| Formula | Space group | Theory | Unit cell volume (9 atoms) [Å³] | Volume per atom [Å³] |
|---|---|---|---|---|
| TaSeS | No. 156 | LDA | 171.3 | 19.03 |